Calculated properties

With r2SCAN+rVV10, we obtain for C4H8Cl2CuN2O4 in C2/c a calculated minimum direct band gap of 1.61 eV. Calculations on ZnPtTeO6 in P-31c with r2SCAN yield a calculated minimum direct band gap of 2.46 eV and a calculated band gap with SOC of 2.05 eV. With HSE06, we obtain for ThLa3O6I in C2/m, monoclinic a calculated minimum direct band gap of 4.28 eV. Calculations on CoZnEu2O2Se2 in P3m1, trigonal with HSE06 yield a calculated minimum direct band gap of 0.88 eV. Calculations on FeAg2SrF8 in P2/m, monoclinic with HSE06 yield a calculated minimum direct band gap of 0.86 eV. With HSE06+D3, we obtain for BaTl2Te2 in R-3m, rhombohedral a calculated minimum direct band gap of 1.47 eV, a calculated band gap with SOC of 0.71 eV, a ρ of 7.21 g/cm^3 and a signed distance to the hull of all other phases (positive above) of 64 meV atom⁻¹. With r2SCAN, we obtain for BeLiPO4 in I-4, tetragonal a calculated minimum direct band gap of 7.93 eV. Calculations on double perovskite TaGaSr2O6 in Fm-3m, cubic with HSE06 yield a calculated minimum direct band gap of 5.59 eV, a calculated band gap with SOC of 5.49 eV and a calculated lowest direct bandgap including spin-orbit interaction of 5.49 eV. With HSE06, we obtain for NpCuNaSe3 in Cmcm, orthorhombic a calculated minimum direct band gap of 1.80 eV. With r2SCAN+rVV10, we obtain for SnK4S4 in P42/nmc, tetragonal a calculated minimum direct band gap of 2.83 eV and a calculated band gap with SOC of 2.83 eV. Calculations on CdC12N2H10Br2 in P-1, triclinic with HSE06 yield a calculated minimum direct band gap of 3.19 eV and a calculated band gap with SOC of 3.16 eV. Calculations on C22H16N2 in P-1, triclinic with HSE06 yield a calculated minimum direct band gap of 3.28 eV and a calculated band gap with SOC of 3.05 eV. With r2SCAN+rVV10, we obtain for Zn2OS in R3m, rhombohedral a calculated minimum direct band gap of 0.20 eV. Calculations on CaCuF4 in I41/a with r2SCAN yield a calculated minimum direct band gap of 2.03 eV. Calculations on C2HN3PbS in Pbca, orthorhombic with HSE06 yield a calculated minimum direct band gap of 3.09 eV, a calculated band gap with SOC of 2.75 eV and a calculated lowest direct bandgap including spin-orbit interaction of 2.75 eV. With HSE06, we obtain for calcium zincate (CaZn2(OH)6·2H2O) a calculated minimum direct band gap of 5.47 eV and a calculated band gap with SOC of 5.47 eV. With r2SCAN+rVV10, we obtain for ordered Hg0.4Zn0.6Te in C2, monoclinic a calculated minimum direct band gap of 0.81 eV. Calculations on Fe2Ba2NaN3 in C2/c, monoclinic with HSE06 yield a calculated minimum direct band gap of 1.57 eV. With HSE06, we obtain for KHSi2O5 in Pnma a calculated minimum direct band gap of 6.98 eV and a calculated band gap with SOC of 6.96 eV. Calculations on BaCdBiF in P4/nmm with HSE06 yield a calculated minimum direct band gap of 0.75 eV, a calculated band gap with SOC of 0.11 eV and a calculated lowest direct bandgap including spin-orbit interaction of 0.11 eV. With HSE06, we obtain for AcLaN2 in Pmm2, orthorhombic a calculated minimum direct band gap of 1.24 eV and a calculated band gap with SOC of 0.87 eV. With r2SCAN+U, we obtain for Mn2CoO4 in I41/amd, tetragonal a calculated minimum direct band gap of 1.43 eV. Calculations on Al4Sr3O9 in P-1, triclinic with r2SCAN yield a calculated minimum direct band gap of 4.65 eV. Calculations on CsLuSe2O8 in P-3, trigonal with HSE06 yield a calculated minimum direct band gap of 6.20 eV and a calculated band gap with SOC of 6.12 eV.